PBEsol+DMFT run on Co4HfAs2 in P42/mnm, (100) surface plane, 3.5-Å-thick slab finished: γ = 121.31 mJ/(mol K²)